Calculated properties

Cl2 Dy1 H1 (P6_3/mmc)
functional: r²SCAN+rVV10
average electron effective mass: 1.30 m_e

Li1 N1 S1 Th1 (P4/nmm)
functional: r²SCAN shifted to the HSE06 gap
photon energy at which the direct absorption coefficient reaches 1 μm⁻¹: 3.57 eV
calculated E_onset − Eg: 0.47 eV
photon energy at which the direct absorption coefficient reaches 10 μm⁻¹: 4.34 eV
absorption coefficient at 589 nm from direct transitions: 0.00 per μm
ideal solar cell efficiency η (thickness L = 0.5 μm, direct absorption): 0.9 %

Al3 Nb1 Pd2 (P4/mmm)
functional: DFT (r2SCAN)
ħω_p: 4.97 eV
rms Fermi velocity ⟨v_F²⟩^(1/2): 7.08 ×10⁵ m/s
ρ0 × λ: 14.6 ×10⁻¹⁶ Ω m²
plasma frequency along the direction where it is lowest: 4.85 eV
max. plasma freq.: 5.21 eV
resistivity–mean free path product along the best axis: 13.6 ×10⁻¹⁶ Ω m²

In4P3Bi (P-43m)
functional: GFN1-xTB (tight binding)
remark: without LO-TO splitting
ω_max(Γ): 295 cm^-1

B2 HfRu
functional: DFT (r2SCAN)
⟨V_Bader⟩(Hf): 12.8 Å^3
⟨V_Bader⟩(Ru): 20.9 Å^3

Na2NiCrF7 (Imma), (011) surface, ending in 2 F (out of 3 F) over F, from the bulk band edges
functional: hybrid DFT (HSE06)
surface electron affinity χ: 2.92 eV

lanthanum yttriate (R3)
functional: DFT (PBEsol)
V/N: 15.6 Å³ per atom

Mn2 Nb1 P12 (C2/c)
functional: DFT (r2SCAN)
mean Nb spin magnetic moment including the spin polarization it induces: 0.75 μ_B

La2Rh3Al (R-3m)
functional: DFT (r2SCAN)
e-ph resistivity at room temperature (I ∥ ab): 28.53 uOhm cm
300 K lattice-scattering resistivity along c: 22.96 uOhm cm
electron-phonon coupling constant λ: 0.320
electron mean free path at room temperature: 8.079 nm

BaErCuTe2Se (Cmcm)
functional: r²SCAN+rVV10
ΔE(VB1–VB2): 0.04 eV

F4 Fe1 Li2 (C2)
functional: r²SCAN+U
magnetization M: 0.00 μB/atom

Fe1 La4 Zn1 (C2/c)
functional: DFT (r2SCAN)
elastic shear modulus: 12.7 GPa
tensile modulus: 33.3 GPa
Poisson ratio (ν): 0.32
ρ_calc: 6.28 g cm⁻³
bulk modulus: 29.5 GPa
universal anisotropy index (5G_V/GR + KV/KR − 6): 0.74

F6 Ni1 Rh1 (R-3), at 300 K
functional: r²SCAN+U
cubic anharmonic force as a percentage of the harmonic force at classical thermal displacements: 18
% of heat-carrying phonon scattering from 4ph processes: 8
tunnelling contribution as a percentage of thermal conductivity: 3

F10 K1 Lu3 (P6_3mc)
functional: hybrid DFT (HSE06)
calculated band-gap energy: 9.32 eV

Mo2C/AlSb(001) Schottky junction
functional: DFT (r2SCAN)
interfacial energy γ: 1.39 J/m^2

Pt(100)/cubic CdSe(100) stack
functional: r²SCAN+rVV10
remark: this method failed a lab check: work of separation
work of separation per unit area: 2.59 J/m^2

Ca2 In5 Sn1 (Pbam)
functional: DFT (r2SCAN)
V/N: 25.9 Å³ per atom

Nb9WO25 (C2)
functional: r²SCAN+U
elastic shear modulus: 67.5 GPa
tensile modulus: 178 GPa
Poisson ratio (ν): 0.32
ρ_calc: 4.88 g cm⁻³
bulk modulus: 160 GPa
universal anisotropy index (5G_V/GR + KV/KR − 6): 1.1

Cd1 Hg2 S4 Zn1 (I-42m)
functional: DFT (r2SCAN)
high-frequency relative permittivity: 7.25
ionic dielectric constant: 8.04
refraction index: 2.69
birefringence Δn: 0.030
normal-incidence reflectance below the band gap: 0.210
electronic polarizability volume: 31.1 Å³ per formula unit

Ag1 Ga1 Hf1 S4 (Imma)
functional: r²SCAN+rVV10
magnetization M: 0.00 μB/atom

Ag1 Al1 S4 Zn2 (I-42m)
functional: DFT (r2SCAN)
remark: without LO-TO splitting
ω_max(Γ): 447 cm^-1

Br6 Cs2 K1 Sc1 (Fm-3m)
functional: r²SCAN+rVV10
frequency of the uppermost Br NQR line: 37.8 MHz

Bi2 O24 P6 V3 (P1)
functional: r²SCAN+U shifted to the HSE06 gap
calculated E_onset − Eg: 0.02 eV
absorption coefficient at 589 nm from direct transitions: 0.00 per μm
ideal solar cell efficiency η (thickness L = 0.5 μm, direct absorption): 12.8 %

C17H13F3N2O3S (P-1)
functional: r²SCAN+rVV10
⟨V_Bader⟩(C): 10.9 Å^3
⟨V_Bader⟩(H): 6.3 Å^3
⟨V_Bader⟩(O): 17.8 Å^3
⟨V_Bader⟩(N): 13.4 Å^3
⟨V_Bader⟩(S): 4.8 Å^3
⟨V_Bader⟩(F): 15.4 Å^3